PBEsol+DMFT predicts that ZrMoN [P4/nmm] (at 16 GPa) has an electronic specific heat coefficient C$_{el}$/T of 2.775 mJ/(mol K²).
PBEsol+DMFT predicts that MoNbS$_6$V [Cm] has an electronic specific heat coefficient C$_{el}$/T of 7.983 mJ/(mol K²).
DFT-r2SCAN gives CaPt$_4$Y [F-43m] an E_above_hull of 22 meV atom⁻¹, a cohesive energy per atom of 5.92 eV/atom, a density of states at the Fermi level of 0.71 per eV per atom, an unrenormalised electronic heat capacity coefficient of 10.02 mJ/(mol K²), a density of 13.51 g cm⁻³ and a formation energy per atom including spin-orbit coupling of -1.081 eV/atom.
DFT-r2SCAN gives Ni$_3$Al with 3/15 of the Ni sublattice occupied by Zn and 1/5 of the Al sublattice by Pb (remark: it fails the test of stability) an excess volume relative to the pure elements of -10.33 %, a Δ$_f$H of -0.3113 eV/atom and an E(compound) − E(competing phases) of 0.0812 eV/atom.
DFT-r2SCAN gives Hf$_2$InRu [P4/mmm] an E_above_hull of 101 meV atom⁻¹, a cohesive energy per atom of 5.81 eV/atom, a density of states at the Fermi level of 0.66 per eV per atom, an unrenormalised electronic heat capacity coefficient of 6.24 mJ/(mol K²), a density of 12.22 g cm⁻³ and a formation energy per atom including spin-orbit coupling of -0.466 eV/atom.
r2SCAN+rVV10 gives HgIn4P4S [R3m] a phonon entropy S$_{ph}$(50 K) of 63 J/(mol K), a phonon entropy S$_{ph}$(100 K) of 138 J/(mol K), a phonon entropy S$_{ph}$(200 K) of 259 J/(mol K), a phonon entropy S$_{ph}$(298 K) of 346 J/(mol K), a phonon entropy S$_{ph}$(600 K) of 511 J/(mol K) and a phonon entropy S$_{ph}$(1000 K) of 637 J/(mol K).
DFT-r2SCAN gives AsLaOZr [P4/nmm] an E_above_hull of 144 meV atom⁻¹, a cohesive energy per atom of 6.07 eV/atom, a density of states at the Fermi level of 0.51 per eV per atom, an unrenormalised electronic heat capacity coefficient of 4.80 mJ/(mol K²) and a density of 6.28 g cm⁻³.
DFT-r2SCAN gives BiSn$_2$Ti$_8$ [C2/m] an E_above_hull of 64 meV atom⁻¹, a cohesive energy per atom of 4.46 eV/atom, a density of states at the Fermi level of 0.69 per eV per atom, an unrenormalised electronic heat capacity coefficient of 17.8 mJ/(mol K²), a density of 6.70 g cm⁻³ and a formation energy per atom including spin-orbit coupling of -0.242 eV/atom.
DFT-r2SCAN gives CCaO$_3$-IIIb [P-1] a phonon entropy S$_{ph}$(50 K) of 5.0 J/(mol K), a phonon entropy S$_{ph}$(100 K) of 22.5 J/(mol K), a phonon entropy S$_{ph}$(200 K) of 59.5 J/(mol K), a phonon entropy S$_{ph}$(298 K) of 88.0 J/(mol K), a phonon entropy S$_{ph}$(600 K) of 152.5 J/(mol K) and a phonon entropy S$_{ph}$(1000 K) of 208.5 J/(mol K). Experimentally, CCaO3 (marble (calcite), R-3c) has a standard entropy of 92.9 J/(mol K) (298 K).
DFT-r2SCAN predicts that Zr2VGe2 [P4/mbm] has an E_above_hull of 55 meV atom⁻¹, a cohesive energy per atom of 5.51 eV/atom, a density of states at the Fermi level of 0.57 per eV per atom, an unrenormalised electronic heat capacity coefficient of 6.70 mJ/(mol K²) and a density of 7.01 g cm⁻³.
DFT-r2SCAN gives AlCo$_4$Fe$_3$ [P4/mmm] an isochoric heat capacity C$_V$ at T = 50 K of 16.0 J/(mol K), an isochoric heat capacity C$_V$ at T = 100 K of 81.6 J/(mol K), an isochoric heat capacity C$_V$ at T = 200 K of 153.6 J/(mol K), an isochoric heat capacity C$_V$ at T = 298 K of 176.8 J/(mol K), an isochoric heat capacity C$_V$ at T = 600 K of 193.6 J/(mol K) and an isochoric heat capacity C$_V$ at T = 1000 K of 197.6 J/(mol K).
DFT-r2SCAN gives CeCu₂In [Fm3̄m] an E_above_hull of 32 meV atom⁻¹, a cohesive energy per atom of 3.83 eV/atom, a density of states at the Fermi level of 0.82 per eV per atom, an unrenormalised electronic heat capacity coefficient of 7.72 mJ/(mol K²) and a density of 8.28 g cm⁻³. Experimentally, CeCu2In (Fm-3m) has a Sommerfeld coefficient of 1200 mJ/(mol K²).
PBEsol+DMFT predicts that the Ir$_8$Pd(100) surface [I4/mmm] (film 8.1 angstroms in thickness) has an electronic specific heat coefficient C$_{el}$/T of 27.144 mJ/(mol K²).
PBEsol+DMFT at 600 K with a fixed double counting gives CrNiV$_2$ [P4$_2$/mmc] (double counting: fixed, bands: pbesol, kelvin: 600) a magnetic-ion share of the DMFT DOS at the gap edge where that share is smaller (0 if gapless or if a wide band sets the gap) of 0.00 % and an electronic heat capacity coefficient by DMFT of 32.8 mJ/(mol K²).
DFT-r2SCAN predicts that FGdS [P4/nmm] has a phonon entropy S$_{ph}$(50 K) of 6.3 J/(mol K), a phonon entropy S$_{ph}$(100 K) of 23.7 J/(mol K), a phonon entropy S$_{ph}$(200 K) of 58.5 J/(mol K), a phonon entropy S$_{ph}$(298 K) of 84.3 J/(mol K), a phonon entropy S$_{ph}$(600 K) of 134.1 J/(mol K) and a phonon entropy S$_{ph}$(1000 K) of 171.6 J/(mol K).
DFT-r2SCAN gives β-B$_4$LaO$_{12}$Sc$_3$ an isochoric heat capacity C$_V$ at T = 50 K of 40 J/(mol K), an isochoric heat capacity C$_V$ at T = 100 K of 122 J/(mol K), an isochoric heat capacity C$_V$ at T = 200 K of 244 J/(mol K), an isochoric heat capacity C$_V$ at T = 298 K of 318 J/(mol K), an isochoric heat capacity C$_V$ at T = 600 K of 424 J/(mol K) and an isochoric heat capacity C$_V$ at T = 1000 K of 468 J/(mol K).
DFT-r2SCAN predicts that Ag$_{13}$Ga$_5$ [Pm] has an E_above_hull of 2 meV atom⁻¹, a cohesive energy per atom of 2.87 eV/atom, a density of states at the Fermi level of 0.23 per eV per atom, an unrenormalised electronic heat capacity coefficient of 9.9 mJ/(mol K²) and a density of 9.59 g cm⁻³.
DFT-r2SCAN gives As$_4$Ba$_2$Rh$_5$ [Fmmm] an E_above_hull of 99 meV atom⁻¹, a cohesive energy per atom of 4.64 eV/atom, a density of states at the Fermi level of 0.51 per eV per atom, an unrenormalised electronic heat capacity coefficient of 13.1 mJ/(mol K²) and a density of 8.17 g cm⁻³.
DFT-r2SCAN gives Li2YScAg2In2 [P-4m2] an E_above_hull of 6 meV atom⁻¹, a cohesive energy per atom of 3.16 eV/atom, a density of states at the Fermi level of 0.17 per eV per atom, an unrenormalised electronic heat capacity coefficient of 3.28 mJ/(mol K²) and a density of 6.37 g cm⁻³.
PBEsol+DMFT gives B20 CoSi [P213] (-2.4% uniaxial strain along [110]) an electronic specific heat coefficient C$_{el}$/T of 0.946 mJ/(mol K²). Measurements on unstrained CoSi (B20, P213) find a Sommerfeld coefficient of 1.1 mJ/(mol K²).
DFT-r2SCAN predicts that Ag3Sn with Au on 5 of 18 Ag sites and Sb on 1 of 6 Sn sites has an excess volume relative to the pure elements of -5.55 %, a Δ$_f$H of -0.0358 eV/atom and an E(compound) − E(competing phases) of 0.045 eV/atom.
DFT-r2SCAN gives Ag8BiSe6 [R-3] an E_above_hull of 59 meV atom⁻¹, a cohesive energy per atom of 2.81 eV/atom, a density of states at the Fermi level of 0.67 per eV per atom, an unrenormalised electronic heat capacity coefficient of 23.7 mJ/(mol K²), a density of 7.35 g cm⁻³ and a formation energy per atom including spin-orbit coupling of -0.103 eV/atom.
PBEsol+DMFT predicts that Al$_4$CoNiW$_2$ [P4mm] has an electronic specific heat coefficient C$_{el}$/T of 10.808 mJ/(mol K²).
DFT-r2SCAN predicts that double perovskite O$_6$SbSr$_2$Tm has a phonon entropy S$_{ph}$(50 K) of 17 J/(mol K), a phonon entropy S$_{ph}$(100 K) of 64 J/(mol K), a phonon entropy S$_{ph}$(200 K) of 157 J/(mol K), a phonon entropy S$_{ph}$(298 K) of 231 J/(mol K), a phonon entropy S$_{ph}$(600 K) of 385 J/(mol K) and a phonon entropy S$_{ph}$(1000 K) of 507 J/(mol K).
DFT-r2SCAN predicts that Ca$_2$CuGe$_4$Zn$_3$ [P-4m2] has an E_above_hull of 38 meV atom⁻¹, a cohesive energy per atom of 3.17 eV/atom, a density of states at the Fermi level of 0.24 per eV per atom, an unrenormalised electronic heat capacity coefficient of 5.7 mJ/(mol K²) and a density of 5.62 g cm⁻³.
r2SCAN+rVV10 gives GeTeSeS glass (atomic ratio Ge:Te:Se:S = 28:22:7:43) (remark: a learned potential made the glass) a vibrational entropy at 300 K of 4.34 k_B per atom and a vibrational zero-point energy of 35.1 meV atom⁻¹.
PET-OMAD-S (machine-learned potential) predicts that Ag3In2GaO6 [C2/m] has an α$_V$/3 (300 K) of 7.876 ×10⁻⁶ K⁻¹, a mean Gruneisen parameter ⟨γ⟩ (300 K) of 1.174, a C$_p$ at 300 K of 247.9 J/(mol K) and a S_298.15 of 306.1 J/(mol K).
DFT-r2SCAN predicts that Cu$_2$Mg$_3$Ni [Cmmm] has an E_above_hull of 62 meV atom⁻¹, a cohesive energy per atom of 2.99 eV/atom, a density of states at the Fermi level of 0.37 per eV per atom, an unrenormalised electronic heat capacity coefficient of 5.28 mJ/(mol K²) and a density of 4.88 g cm⁻³.
DFT-r2SCAN predicts that Al$_4$Pt$_3$TiY$_2$ [P-4m2] has an E_above_hull of 108 meV atom⁻¹, a cohesive energy per atom of 5.43 eV/atom, a density of states at the Fermi level of 0.68 per eV per atom, an unrenormalised electronic heat capacity coefficient of 16.1 mJ/(mol K²), a density of 8.18 g cm⁻³ and a formation energy per atom including spin-orbit coupling of -0.993 eV/atom.
PBEsol+DMFT predicts that Mg2Zr2Mn [I4/mmm] (-3% uniaxial strain along [110]) has an electronic specific heat coefficient C$_{el}$/T of 9.785 mJ/(mol K²).
DFT-r2SCAN gives Ga$_5$Pt$_3$Y$_2$ [Cmc2$_1$] an E_above_hull of 3 meV atom⁻¹, a cohesive energy per atom of 4.92 eV/atom, a density of states at the Fermi level of 0.40 per eV per atom, an unrenormalised electronic heat capacity coefficient of 9.5 mJ/(mol K²), a density of 10.29 g cm⁻³ and a formation energy per atom including spin-orbit coupling of -0.962 eV/atom.
r2SCAN+U predicts that BLiMnO$_3$ [P-6] has a phonon entropy S$_{ph}$(50 K) of 4.8 J/(mol K), a phonon entropy S$_{ph}$(100 K) of 19.8 J/(mol K), a phonon entropy S$_{ph}$(200 K) of 58.2 J/(mol K), a phonon entropy S$_{ph}$(298 K) of 92.4 J/(mol K), a phonon entropy S$_{ph}$(600 K) of 173.4 J/(mol K) and a phonon entropy S$_{ph}$(1000 K) of 242.4 J/(mol K).